DFT results

Compound	Symmetry	System	Method	Remark	Result
CdBeS2	Pmc21	-	r2SCAN	signs depend on the cell's orientation	Pockels coefficient (r33) -1.89 pm/V; Pockels coefficient (r23) 1.42 pm/V; Pockels coefficient (r42) 1.03 pm/V; Pockels coefficient (r51) 0.62 pm/V; Pockels coefficient (r13) 0.13 pm/V
NaLiYCl$_5$	C2/c, #15	-	r2SCAN+rVV10	-	volume 26 Å³/atom
La2Zn5Sn	Amm2	-	r2SCAN+rVV10	-	surface energy of the lowest termination of the easiest face 0.79 J/m²
antiperovskite La$_3$InN	Pm-3m, #221	-	r2SCAN+rVV10	-	interband ε2 (0.5 eV) 1.1; interband ε2 (0.75 eV) 17; interband ε2 (1 eV) 19; interband ε2 (1.25 eV) 29; interband ε2 (1.5 eV) 37; interband ε2 (2 eV) 17
cubic Lu$_2$O$_3$	-	point defect $\mathrm{Cl_{O}}$	HSE06	-	zero phonon line (hole capture at charge 0) 4.86 eV; relaxation energy (hole capture at charge 0) 1.23 eV; mean phonon energy (hole capture at charge 0) 49 meV; lower bound on the Huang Rhys factor (hole capture at charge 0) 25.2; classical barrier to nonradiative capture (hole capture at charge 0) 2.68 eV; emission peak if radiative (hole capture at charge 0) 3.63 eV
ScCuZn$_4$	Pmma, #51	-	r2SCAN	-	states at the Fermi level 0.43 per eV per atom
Sr$_4$Ag$_5$Zn$_2$	P2/m, #10	-	r2SCAN	-	wavelength (dip in reflectance) 740 nm; reflectance (dip in reflectance) 64 %
Ca$_2$Ag$_2$Zn$_{15}$	R-3m, #166	-	r2SCAN	-	elastic constant (C11) 146 GPa; elastic constant (C12) 50.5 GPa; elastic constant (C13) 45.5 GPa; elastic constant (C33) 157 GPa; elastic constant (C44) 34.7 GPa; elastic constant (C14) -1.1 GPa
ZnGe(PO$_4$)$_2$	C2/m, #12	-	r2SCAN	-	hole mass (along b) 1.1 m_e; hole mass (at 12° from [101]) 1.6 m_e; hole mass (at 2° from [10−1]) 3.6 m_e
Ca4Sb6O19	I23	-	r2SCAN	-	energy above hull 73 meV/atom; cohesive energy 4.78 eV/atom; density 5.02 g/cm³; formation energy with spin-orbit coupling -2.099 eV/atom
La2Ti4O11	C2/c	-	r2SCAN	-	gap slope with pressure 7.0 meV/GPa; computed gap slope with log volume -0.97 eV; computed least direct gap slope with log volume -1.13 eV; hydrostatic bulk modulus 140 GPa
Zn2STe	R3m	(11-20) surface, 6.1 Å film	SCAN	-	surface ionization energy 5.7 eV